DFT results

According to rev-vdW-DF2, a neutral La vacancy defect (next to 3 S and 3 Te) in rhombohedral La8GeTe4S3 in R-3m (32 atoms per supercell) has a density of states within about 0.4 eV of the Fermi energy of 0.401 states/eV per atom.